DFT results

Hf6Ta3Sn4C6 [P-3m1] was studied in DFT (LDA), where its unit-cell volume (Z = 1) equals 285.8 Å³. Within DFT-HSE06, Sr3Ca2Hf4O13 [Cmc21] is found to have a conventional cell volume of 1206 Å³, a number of atoms in the cell of 88 and a volume per atom of 13.70 Å³. ZrGa12 intermetallic [No. 225] was studied in SevenNet-0 (machine-learned potential), where its conventional cell volume (52 atoms) equals 1192 Å³ and its volume per atom equals 22.93 Å³. Within DFT-r2SCAN, Y6C2O3N [C2/m] is found to have a unit-cell volume of 357.8 Å³ and a number of atoms in the cell of 24. Within PBE+D3(BJ), W2Mo2S7Se [Cm] is found to have a volume of the conventional unit cell of 424.3 Å³ and a number of formula units Z of 2. LaRh4Hg [F-43m] was studied in revTPSS, where its cell volume V (Z = 4) equals 419.4 Å³ and its volume per atom equals 17.47 Å³. Within PET-OMAD-S+D3(BJ) (machine-learned potential), HgZnS2 (mercury zinc sulfide) [No. 156] is found to have a conventional cell volume of 85.63 Å³ and a number of formula units Z of 1. Hf3TaCN3 [Pm-3m] was studied in DFT-PBEsol, where its unit cell volume equals 90.71 Å³ and its number of atoms in the cell equals 8. Within revPBE+D3, Cu3Bi6S10I [No. 62] is found to have a volume of the conventional unit cell of 1815 Å³, a number of atoms in the cell of 80 and a volume per atom of 22.69 Å³. Fe2Sn intermetallic [No. 194] was studied in MACE-MPA-0 (machine-learned potential), where its unit-cell volume (Z = 2) equals 88.64 Å³ and its volume per atom equals 14.77 Å³. Ba4AsI5 [Immm] was studied in DFT-r2SCAN, where its cell volume V (20 atoms) equals 946.8 Å³ and its volume per atom equals 47.34 Å³. TaNb [Cmme] was studied in r2SCAN+SOC, where its cell volume equals 144.3 Å³ and its number of atoms in the cell equals 8.